Formula	Symmetry	Method	Unit cell volume (8 atoms) [Å³]	Volume per atom [Å³]
monoclinic YLiS2	P2/m, #10	PET-OMAD-S (machine-learned potential)	171.4	21.42